| Formula | Symmetry | Theory | Result |
|---|---|---|---|
| SrPtIn3 | I4mm | r2SCAN | electric field gradient Vzz at Sr 4.44 ×10²¹ V/m²; electric field gradient asymmetry η at the strontium nucleus 0.00; Sr quadrupolar coupling magnitude 32.8 MHz; max. NQR freq. (Sr) 5.46 MHz |
| C2H6TeSBr4 | P-1 | r2SCAN+rVV10 | electric field gradient Vzz at Te 8.32 ×10²¹ V/m²; electric field gradient asymmetry η at the tellurium nucleus 0.83; electric field gradient Vzz at S -15.9 ×10²¹ V/m²; electric field gradient asymmetry η at the sulfur nucleus 0.84; S quadrupolar coupling magnitude 26.8 MHz; max. NQR freq. (S) 14.9 MHz |
| Cs2Mg(SeO4)2·6H2O Tutton's salt | - | r2SCAN | electric field gradient Vzz at Cs 3.94 ×10²¹ V/m²; electric field gradient asymmetry η at the cesium nucleus 0.21; Cs quadrupolar coupling magnitude 0.327 MHz; max. NQR freq. (Cs) 0.070 MHz; electric field gradient Vzz at Mg -0.81 ×10²¹ V/m²; electric field gradient asymmetry η at the magnesium nucleus 0.55 |
| Cu8GeSe6 | Cc | r2SCAN | electric field gradient Vzz at Ge 1.49 ×10²¹ V/m²; electric field gradient asymmetry η at the germanium nucleus 0.82; Ge quadrupolar coupling magnitude 7.05 MHz; max. NQR freq. (Ge) 1.11 MHz |
| Li3MnP2O8 | C2/c | r2SCAN+U | electric field gradient Vzz at Mn 1.68 ×10²¹ V/m²; electric field gradient asymmetry η at the manganese nucleus 0.75; Mn quadrupolar coupling magnitude 13.4 MHz; max. NQR freq. (Mn) 3.69 MHz; electric field gradient Vzz at P -1.68 ×10²¹ V/m²; electric field gradient asymmetry η at the phosphorus nucleus 0.10 |
| TaZrCr2O8 | Cmmm | r2SCAN+U | electric field gradient Vzz at Cr -3.44 ×10²¹ V/m²; electric field gradient asymmetry η at the chromium nucleus 0.34; Cr quadrupolar coupling magnitude 12.5 MHz; max. NQR freq. (Cr) 6.36 MHz; electric field gradient Vzz at Zr 7.60 ×10²¹ V/m²; electric field gradient asymmetry η at the zirconium nucleus 0.12 |
| TiCrAs | Pnma | r2SCAN | electric field gradient Vzz at Ti -1.97 ×10²¹ V/m²; electric field gradient asymmetry η at the titanium nucleus 0.04; Ti quadrupolar coupling magnitude 11.7 MHz; max. NQR freq. (Ti) 2.52 MHz; electric field gradient Vzz at Cr 2.14 ×10²¹ V/m²; electric field gradient asymmetry η at the chromium nucleus 0.31 |
| Zn8Au5Rh | I-4 | r2SCAN | electric field gradient Vzz at Rh 0.71 ×10²¹ V/m²; electric field gradient asymmetry η at the rhodium nucleus 0.00 |
| GaPt6Rh | Fmmm | r2SCAN | electric field gradient Vzz at Rh -2.56 ×10²¹ V/m²; electric field gradient Vzz at Ga 1.27 ×10²¹ V/m²; electric field gradient asymmetry η at the gallium nucleus 0.42; Ga quadrupolar coupling magnitude 5.24 MHz; max. NQR freq. (Ga) 2.69 MHz |
| Cu2CaSi2 | I4/mmm | r2SCAN | electric field gradient Vzz at Ca 0.46 ×10²¹ V/m²; electric field gradient asymmetry η at the calcium nucleus 0.00; Ca quadrupolar coupling magnitude 0.453 MHz; max. NQR freq. (Ca) 0.097 MHz; electric field gradient Vzz at Cu -0.32 ×10²¹ V/m²; electric field gradient asymmetry η at the copper nucleus 0.00 |
| GaAg5Sc6 | Cmmm | r2SCAN | electric field gradient Vzz at Ga -0.57 ×10²¹ V/m²; electric field gradient asymmetry η at the gallium nucleus 0.61; Ga quadrupolar coupling magnitude 2.34 MHz; max. NQR freq. (Ga) 1.24 MHz |
| Ga2Pd4MgY | P4/mmm | r2SCAN | electric field gradient Vzz at Y 0.18 ×10²¹ V/m²; electric field gradient asymmetry η at the yttrium nucleus 0.00; electric field gradient Vzz at Mg 0.40 ×10²¹ V/m²; electric field gradient asymmetry η at the magnesium nucleus 0.00; Mg quadrupolar coupling magnitude 1.91 MHz; max. NQR freq. (Mg) 0.572 MHz |
| ZnCo2Fe | P4/mmm | r2SCAN | electric field gradient Vzz at Fe -3.47 ×10²¹ V/m²; electric field gradient asymmetry η at the iron nucleus 0.00; electric field gradient Vzz at Co 4.36 ×10²¹ V/m²; electric field gradient asymmetry η at the cobalt nucleus 0.56; Co quadrupolar coupling magnitude 44.3 MHz; max. NQR freq. (Co) 9.18 MHz |
| Zn5RhTi6 | Immm | r2SCAN | electric field gradient Vzz at Rh 1.52 ×10²¹ V/m²; electric field gradient asymmetry η at the rhodium nucleus 0.18 |
| AlNiTi | P-62m | r2SCAN | electric field gradient Vzz at Ti 1.67 ×10²¹ V/m²; electric field gradient asymmetry η at the titanium nucleus 0.54; Ti quadrupolar coupling magnitude 9.96 MHz; max. NQR freq. (Ti) 2.07 MHz; electric field gradient Vzz at Al 1.18 ×10²¹ V/m²; electric field gradient asymmetry η at the aluminum nucleus 0.12 |
| Ca2InTaO6 | C2/m | r2SCAN | electric field gradient Vzz at Ca -2.92 ×10²¹ V/m²; electric field gradient asymmetry η at the calcium nucleus 0.52; Ca quadrupolar coupling magnitude 2.89 MHz; max. NQR freq. (Ca) 0.601 MHz; electric field gradient Vzz at In -3.03 ×10²¹ V/m²; electric field gradient asymmetry η at the indium nucleus 0.98 |
| SnInBa2O6 | Fm-3m | r2SCAN | electric field gradient Vzz at Ba 0.00 ×10²¹ V/m²; electric field gradient Vzz at In 0.00 ×10²¹ V/m²; electric field gradient Vzz at Sn 0.00 ×10²¹ V/m²; electric field gradient Vzz at O 6.75 ×10²¹ V/m²; electric field gradient asymmetry η at the oxygen nucleus 0.00; O quadrupolar coupling magnitude 4.18 MHz |
| BiAu2Y2 | P4/mbm | r2SCAN+rVV10 | electric field gradient Vzz at Y -6.64 ×10²¹ V/m²; electric field gradient asymmetry η at the yttrium nucleus 0.88; electric field gradient Vzz at Bi -50.0 ×10²¹ V/m²; electric field gradient asymmetry η at the bismuth nucleus 0.00; Bi quadrupolar coupling magnitude 510 MHz; max. NQR freq. (Bi) 85.0 MHz |
| LaGeSbO6 | P312 | r2SCAN | electric field gradient Vzz at La -11.7 ×10²¹ V/m²; electric field gradient asymmetry η at the lanthanum nucleus 0.00; La quadrupolar coupling magnitude 58.4 MHz; max. NQR freq. (La) 12.5 MHz; electric field gradient Vzz at Ge 0.89 ×10²¹ V/m²; electric field gradient asymmetry η at the germanium nucleus 0.00 |
| NiSnP | P21/c | r2SCAN | electric field gradient Vzz at P 5.37 ×10²¹ V/m²; electric field gradient asymmetry η at the phosphorus nucleus 0.71 |
| W2UAg2O10 | Pnma | r2SCAN | electric field gradient Vzz at U 76.4 ×10²¹ V/m²; electric field gradient asymmetry η at the uranium nucleus 0.98; electric field gradient Vzz at W -22.5 ×10²¹ V/m²; electric field gradient asymmetry η at the tungsten nucleus 0.77 |
| Hf3Te | I-4 | r2SCAN | electric field gradient Vzz at Te 6.08 ×10²¹ V/m²; electric field gradient asymmetry η at the tellurium nucleus 0.81 |
| RuRhF6 | P312 | r2SCAN | electric field gradient Vzz at F 16.6 ×10²¹ V/m²; electric field gradient asymmetry η at the fluorine nucleus 0.46 |
| Bi2Pb2Se5 | P-3m1 | r2SCAN+rVV10 | electric field gradient Vzz at Pb -1.10 ×10²¹ V/m²; electric field gradient asymmetry η at the lead nucleus 0.00; electric field gradient Vzz at Bi 0.49 ×10²¹ V/m²; electric field gradient asymmetry η at the bismuth nucleus 0.00; Bi quadrupolar coupling magnitude 5.03 MHz; max. NQR freq. (Bi) 0.838 MHz |
| Al2Ag2Y | P4/nmm | r2SCAN | electric field gradient Vzz at Y 3.54 ×10²¹ V/m²; electric field gradient asymmetry η at the yttrium nucleus 0.00 |
| Rh2TlLi3O6 | C2/m | r2SCAN | electric field gradient Vzz at Tl 14.2 ×10²¹ V/m²; electric field gradient asymmetry η at the thallium nucleus 0.02; electric field gradient Vzz at Rh 0.44 ×10²¹ V/m²; electric field gradient asymmetry η at the rhodium nucleus 0.76 |
| C12H21ClO3Sn2 | P-1 | r2SCAN+rVV10 | electric field gradient Vzz at Cl -7.30 ×10²¹ V/m²; electric field gradient asymmetry η at the chlorine nucleus 0.24; Cl quadrupolar coupling magnitude 14.4 MHz; max. NQR freq. (Cl) 7.28 MHz |
| Al4Ta2C5 | R-3m | r2SCAN | electric field gradient Vzz at Ta -2.10 ×10²¹ V/m²; electric field gradient asymmetry η at the tantalum nucleus 0.00; Ta quadrupolar coupling magnitude 161 MHz; max. NQR freq. (Ta) 34.5 MHz |
| Pt2ScB | P6_222 | r2SCAN | electric field gradient Vzz at Sc -3.00 ×10²¹ V/m²; electric field gradient asymmetry η at the scandium nucleus 0.73; Sc quadrupolar coupling magnitude 15.9 MHz; max. NQR freq. (Sc) 3.22 MHz; electric field gradient Vzz at B 1.19 ×10²¹ V/m² |
| LaNiRhGaSn | P4/nmm | r2SCAN | electric field gradient Vzz at Sn -4.30 ×10²¹ V/m²; electric field gradient asymmetry η at the tin nucleus 0.00 |
| TlGeVTe3 | P21/m | r2SCAN+rVV10 | electric field gradient Vzz at V 2.61 ×10²¹ V/m²; electric field gradient asymmetry η at the vanadium nucleus 0.47; V quadrupolar coupling magnitude 3.28 MHz; max. NQR freq. (V) 0.686 MHz |
| Zn2AuRu | P4/mmm | r2SCAN | electric field gradient Vzz at Ru 2.03 ×10²¹ V/m²; electric field gradient asymmetry η at the ruthenium nucleus 0.00; Ru quadrupolar coupling magnitude 22.6 MHz; max. NQR freq. (Ru) 6.78 MHz; electric field gradient Vzz at Zn 2.20 ×10²¹ V/m²; electric field gradient asymmetry η at the zinc nucleus 0.00 |